{"formula": "sodium thallium indium bromide (Na2TlInBr4)", "sg": "Imma, No. 74", "xc": "SCAN0", "remark": "doubtful: it includes the strain energy of another functional's geometry", "energy relative to the P2/m order with 46% unlike pairs [meV/atom]": 2.923}